| Compound | Space group | Theory | Unit cell volume (Z = 4) [Å³] |
|---|---|---|---|
| W2Fe21B6 | Fm-3m | DFT-r2SCAN | 1210 |